Calculated properties

We ran DFT (LDA) on BC8 carbon and found that its volume of the unit cell (16 atoms) is 86.70 Å³ and its volume per atom is 5.419 Å³. We ran DFT (r2SCAN) on zinc-blende beryllium sulfide and found that its cell volume V is 115.7 Å³ and its number of formula units Z is 4. We ran DFT (r2SCAN) on orthorhombic La2OSe2 (Cmc21, orthorhombic) and found that its cell volume (20 atoms) is 514.7 Å³ and its volume per atom is 25.74 Å³. We ran DFT (r2SCAN) on Ca2ZrTiO6 (R3) and found that its unit cell volume (hexagonal axes, 30 atoms) is 385.8 Å³. When monoclinic SnSi3 (P2/m, monoclinic) is calculated with DFT-PBEsol, the unit cell volume is 185.0 Å³ and the number of formula units Z is 2. When cubic TiFeNiAl (F-43m, cubic) is calculated with EAM (force field), the conventional cell volume is 222.3 Å³, the number of atoms in the cell is 16 and the volume per atom is 13.89 Å³. We ran r2SCAN+rVV10 on monoclinic PdVO3(SO4) (P21, monoclinic) and found that its unit cell volume is 283.0 Å³ and its number of atoms in the cell is 20. When tetragonal Sr2HfNbO6 (P4/mmm, tetragonal) is calculated with DFT-PBEsol, the unit cell volume is 133.8 Å³, the number of formula units Z is 1 and the volume per atom is 13.38 Å³.